Task: estimate the r2SCAN result for the (0001) facet of CoRu7 [P-6m2].
Answer: adsorption energy of H by r2SCAN -0.68 eV, adsorption energy of CO by r2SCAN -2.012 eV and adsorption energy of H less that of CO by r2SCAN 1.34 eV

Q: What does r2SCAN give for the (101) facet of Ni2HfSi [Pnma] (slab: large)?
A: The adsorption energy of H by r2SCAN is -0.71 eV, the adsorption energy of S by r2SCAN is -2.792 eV and the adsorption energy of H less that of S by r2SCAN is 2.08 eV.

Task: estimate the r2SCAN result for the (001) surface of Ta3Pt [P4/nmm] (slab: large).
Answer: adsorption energy of H by r2SCAN -0.39 eV

Q: What does r2SCAN give for the (100) surface of Zr8C3O2 [C2/m]?
A: The adsorption energy of H by r2SCAN is -1.48 eV.

Q: What does r2SCAN give for the (001) facet of Ta3Sn [P4/nmm] (slab: large)?
A: The adsorption energy of H by r2SCAN is -0.43 eV.

Task: estimate the r2SCAN result for the (10-10) facet of ScS [P63/mmc].
Answer: adsorption energy of H by r2SCAN -1.08 eV, adsorption energy of NH2 by r2SCAN -2.05 eV and adsorption energy of H less that of NH2 by r2SCAN 0.97 eV

Q: What does r2SCAN give for the (001) facet of Cu2Ni8Te9 [P4] (slab: large)?
A: The adsorption energy of H by r2SCAN is -0.61 eV, the adsorption energy of S by r2SCAN is -2.30 eV and the adsorption energy of H less that of S by r2SCAN is 1.69 eV.

Q: What does r2SCAN give for the (112) surface of TaNi5Be2 [P4/mmm]?
A: The adsorption energy of H by r2SCAN is -0.76 eV, the adsorption energy of N by r2SCAN is -1.00 eV and the adsorption energy of H less that of N by r2SCAN is 0.24 eV.